Formula & Symmetry & Method & Average volume per atom [Å³/atom] \\
\hline
Cr2S2Cl & Pnma & r²SCAN+rVV10 & 18.4 \\